Within r2SCAN+rVV10, ErAu2 [I4/mmm] is found to have a unit cell volume of 119.2 Å³ and a number of atoms in the cell of 6.
CsPbI3 [Pm-3m] was studied in PBE, where its cell volume V (Z = 1) equals 264.1 Å³.
YIrAl2 [Cmcm] was studied in r2SCAN, where its cell volume V (Z = 4) equals 304.8 Å³ and its volume per atom equals 19.05 Å³.
HfZr2TiO8 [Pmm2] was studied in SevenNet-0 (machine-learned potential), where its unit cell volume equals 134.3 Å³ and its number of formula units Z equals 1.
Within HSE06, YbBr2 (ytterbium(II) bromide) [Pnnm] is found to have a volume of the conventional unit cell of 195.7 Å³, a number of formula units Z of 2 and a volume per atom of 32.61 Å³.
Within r2SCAN+D3(BJ), YZrP2 [R-3m] is found to have a unit-cell volume (hexagonal axes) of 241.5 Å³ and a number of atoms in the cell of 12.
Sc5Sb4Se [Immm] was studied in PBEsol, where its volume of the conventional unit cell equals 469.8 Å³ and its number of formula units Z equals 2.
InN (indium nitride) was studied in r2SCAN, at 300 K with vibrations, where its conventional cell volume (4 atoms) equals 62.84 Å³.
Within PBEsol, InGaAl2N4 [Pmm2] is found to have a volume of the conventional unit cell of 94.43 Å³ and a number of atoms in the cell of 8.
Pd3Ag2Sn [Cmmm] was studied in PBEsol, where its unit cell volume equals 192.7 Å³ and its number of formula units Z equals 2.
Cs2CdPb4 [Imm2] was studied in r2SCAN+rVV10, where its unit cell volume (Z = 2) equals 670.3 Å³.
Within PBEsol, TaRhCuGa [F-43m] is found to have a cell volume V (Z = 4) of 227.1 Å³.
SrCu3 [P63/mmc] was studied in r2SCAN, where its conventional cell volume (8 atoms) equals 157.8 Å³.
Within r2SCAN+U, LiBaMnO3 [Cmcm] is found to have a cell volume of 306.2 Å³ and a number of formula units Z of 4.
Pb4Se2STe [Cm] was studied in PET-MAD-S 1.6 (machine-learned potential), where its volume of the unit cell equals 483.1 Å³ and its number of atoms in the cell equals 16.
Within MACE-MPA-0 (machine-learned potential), RbLi2ScAs2 [P-3m1] is found to have a cell volume V (6 atoms) of 140.7 Å³ and a volume per atom of 23.44 Å³.